Simulation summary

At the PBEsol level, Sc4RhPd2Ga intermetallic (R-3m, No. 166) shows a mean density of states in a window of roughly ±0.2 eV centred on EF of 0.572 states/eV per atom.
According to r2SCAN+SOC, the (110) facet of Sc4RhPd3 intermetallic (P4/mmm, No. 123) (t_film = 9.1 Å) has a mean density of states in a window of roughly ±0.2 eV centred on EF of 0.563 states/eV per atom.
At the LDA level, MoPt3 (Pmmm) shows a mean density of states in a window of roughly ±0.2 eV centred on EF of 0.738 states/eV per atom and an average Fermi velocity of 5.141 10⁵ m/s.
At the optPBE-vdW level, Ti3N (titanium nitride) (Cmmm, No. 65) shows a mean density of states in a window of roughly ±0.2 eV centred on EF of 0.657 states/eV per atom and an average Fermi velocity of 2.719 10⁵ m/s.
At the LDA level, Cu4BP (P4/mmm, No. 123) (at the lattice parameters of Ni4BP) shows a mean density of states in a window of roughly ±0.2 eV centred on EF of 0.362 states/eV per atom.
According to AM05, MgIr2Ga intermetallic (P4/mmm, No. 123) ((100) biaxial strain, ε∥ = +1.5%, ε⊥ = 0) has a mean density of states in a window of roughly ±0.2 eV centred on EF of 0.320 states/eV per atom and an average Fermi velocity of 7.784 10⁵ m/s.
According to r²SCAN, BiTe (bismuth telluride) (P63/mmc, No. 194) (remark: doubtful) has a mean density of states in a window of roughly ±0.2 eV centred on EF of 0.820 states/eV per atom and a relative energy (rocksalt phase = 0) of 188.3 meV/atom.
At the SOGGA level, SrLaO4 (Cm) (+2.25% biaxial strain in the (100) plane) (remark: doubtful: the average over energy may be far from the value at the Fermi level itself, and can even change the other way) shows a mean density of states in a window of roughly ±0.2 eV centred on EF of 1.093 states/eV per atom.